Calculated properties

r2SCAN predicts that C on O's site next to C on O's site in bixbyite In2O3 in Ia-3 (remark: C_O–C_O(+6) may not be converged; the host may rearrange around C_O(+4); a level of C_O–C_O may be missing) has an E_bind (positive means attraction) for C_{O} (q = +2) + C_{O} (q = +4) ⇌ (C_{O}-C_{O}) (q = +6) of -0.52 eV. PBEsol predicts that rhombohedral Ge₄As₇N in R3 has an average volume per atom of 19.0 Å^3/atom.